Computed values

According to G0W0 from r2SCAN, HfTaC₂ (No. 166) has a τ_e at 2 eV (G₀W₀) of 10.8 fs, a λ_IMFP of electrons at an energy of 2 eV (G0W0) of 7.6 nm, a λ_IMFP of electrons at an energy of 5 eV (G0W0) of 1.81 nm, a G0W0 quasiparticle lifetime of holes 2 eV below the Fermi level of 18.6 fs and a G0W0 hole inelastic mean free path at 2 eV of 11.8 nm. According to G0W0 from r2SCAN, TaCo2Al5 (I4/mmm) has a τ_e at 2 eV (G₀W₀) of 7.9 fs, a λ_IMFP of electrons at an energy of 2 eV (G0W0) of 2.93 nm, a λ_IMFP of electrons at an energy of 5 eV (G0W0) of 1.2 nm, a G0W0 quasiparticle lifetime of holes 2 eV below the Fermi level of 4.5 fs and a G0W0 hole inelastic mean free path at 2 eV of 1.1 nm. According to G0W0 from r2SCAN, AuGeTe (No. 31) has a τ_e at 2 eV (G₀W₀) of 6.8 fs, a λ_IMFP of electrons at an energy of 2 eV (G0W0) of 2.7 nm, a λ_IMFP of electrons at an energy of 5 eV (G0W0) of 0.95 nm, a G0W0 quasiparticle lifetime of holes 2 eV below the Fermi level of 5.8 fs and a G0W0 hole inelastic mean free path at 2 eV of 2.2 nm. At the G0W0 from r2SCAN level, Sc₃As₂S (No. 71) shows a τ_e at 2 eV (G₀W₀) of 4.3 fs, a λ_IMFP of electrons at an energy of 2 eV (G0W0) of 1.18 nm, a λ_IMFP of electrons at an energy of 5 eV (G0W0) of 0.7 nm, a G0W0 quasiparticle lifetime of holes 2 eV below the Fermi level of 16.7 fs and a G0W0 hole inelastic mean free path at 2 eV of 6.8 nm. At the G0W0 from r2SCAN level, Ca₂Ni₂In (No. 65) (start: r²SCAN) shows a τ_e at 2 eV (G₀W₀) of 5.3 fs, a λ_IMFP of electrons at an energy of 2 eV (G0W0) of 2.5 nm, a G0W0 quasiparticle lifetime of holes 2 eV below the Fermi level of 2.5 fs, a G0W0 hole inelastic mean free path at 2 eV of 0.3 nm and a λ_IMFP of electrons at an energy of 5 eV (G0W0) of 0.6 nm. According to G0W0 from r2SCAN, MgHf3N4 (I4/mmm) has a τ_e at 2 eV (G₀W₀) of 7.7 fs, a λ_IMFP of electrons at an energy of 2 eV (G0W0) of 5.8 nm, a λ_IMFP of electrons at an energy of 5 eV (G0W0) of 1.1 nm, a G0W0 quasiparticle lifetime of holes 2 eV below the Fermi level of 4.0 fs and a G0W0 hole inelastic mean free path at 2 eV of 3.11 nm.